DFT results

According to the study of a defect (r²SCAN, against HSE06's band edges), the point defect Cu_{i} in triclinic Tm2SiO5 (thulium oxyorthosilicate) (space group P-1) has an energy of formation of the defect with the Fermi energy at the gap centre, in the growth limit that favours it of 2.39 eV and a Cu_i formation energy (EF at midgap, elemental Cu reference) of 2.39 eV.
At the r²SCAN with HSE06 band edges level, the point defect Zn_{Ba} in triclinic BaZnP2O7 (barium zinc pyrophosphate) (space group P-1) (in the growth that favours it most) shows a defect formation energy at mid-gap of 1.65 eV.
According to r²SCAN, orthorhombic SnSbO2Br (space group Cmcm) has an enthalpy of formation of -1.22 eV per atom.
According to r²SCAN+U+rVV10, monoclinic C2H7MnO8P (space group P2_1/c) has an electron occupation of the 3p subshell per phosphorus atom of 1.3, a band center ε_3p − E_VBM of occupied P states of -6.54 eV, an electron occupation of the 2p subshell per oxygen atom of 4.9 and a band center ε_2p − E_VBM of occupied O states of -4.64 eV.